First-principles data

Within r2SCAN meta-GGA, CaNb3S6 (space group P6322) is found to have an incompressibility of 67 GPa. Within r2SCAN meta-GGA, RhIr$_{2}$Si$_{2}$ (space group P$\bar{3}$m1, trigonal) is found to have an incompressibility of 250 GPa. YGa2 (space group I41/amd) was studied in r2SCAN meta-GGA, where its incompressibility equals 84 GPa. HfNi$_{4}$Cd (space group F$\bar{4}$3m, cubic) was studied in HSE06 hybrid DFT, where its incompressibility equals 177 GPa. Within r2SCAN meta-GGA, La$_{2}$Rh$_{2}$Ga (space group Cmce, orthorhombic) is found to have an incompressibility of 84 GPa. Pt$_{6}$CuSn (space group P4/mmm, tetragonal) was studied in r2SCAN meta-GGA, where its incompressibility equals 232 GPa. Within PET-OMat-S (machine-learned potential), TaTi2Fe3Co3Si3 (space group Imm2) is found to have an incompressibility of 217 GPa. Within r2SCAN meta-GGA, NbVAs (space group Pnma, orthorhombic) is found to have an incompressibility of 202 GPa. Within DFT (PBEsol), KIrSe$_{2}$ (space group P$\bar{3}$m1, trigonal) is found to have an incompressibility of 63 GPa. LuY$_{3}$Ag$_{2}$ (space group P4/mmm, tetragonal) was studied in MACE-MPA-0 (machine-learned potential), where its incompressibility equals 45 GPa. ordered PdIn$_{0.5}$Al$_{0.5}$ (space group P4/mmm, tetragonal) was studied in r2SCAN meta-GGA, where its incompressibility equals 146 GPa. Within SevenNet-l3i5 (machine-learned potential), InAu2Sb (space group P4/mmm) is found to have an incompressibility of 74 GPa. LaNiRhSnP (space group P4/nmm, tetragonal) was studied in r2SCAN meta-GGA, where its incompressibility equals 128 GPa. Ba$_{3}$Ti$_{14}$N$_{21}$ (space group P3, trigonal) was studied in r2SCAN meta-GGA, where its incompressibility equals 148 GPa. Within r2SCAN meta-GGA, NaY$_{3}$C$_{2}$ (space group P6$_{3}$/mmc, hexagonal) is found to have an incompressibility of 39 GPa. Cu2MnCr3Se8 (space group R-3m) was studied in r2SCAN meta-GGA, where its incompressibility equals 78 GPa.